Computed values

1. FeNiSn in F4̄3m, #216: r²SCAN total magnetization per formula unit 3.86 μ_B
2. Cd8Te7S in P-42m: r2SCAN+rVV10 total magnetization per formula unit 0.00 μ_B